DFT (r2SCAN) gives TaZn₂Al (P4/mmm, #123) a volume of 14.9 Å³/atom.